{"compound": "Be3MgS3Se", "space_group": "P3m1", "method": "r2SCAN", "min. optical phonon freq. at Γ (imag. as negative) [cm-1]": 77.44}
{"compound": "Pd₂AuZn₃", "space_group": "P4/mmm, tetragonal", "system": "at 5 GPa", "method": "r2SCAN", "min. optical phonon freq. at Γ (imag. as negative) [cm-1]": 66.34}